Calculated properties

When intermetallic ZrIrCo4 (F-43m, no. 216) is calculated with HSE06, the density of states within about 0.4 eV of the Fermi level is 0.610 states/eV per atom, the spin polarisation near the Fermi level is -37.10 % and the largest spin moment on one atom is 2.171 μB.
When the cobalt gallium germanide Co3Ga3Ge (R-3m, no. 166) is calculated with r²SCAN, the magnetic moment is 0.2 μB/atom.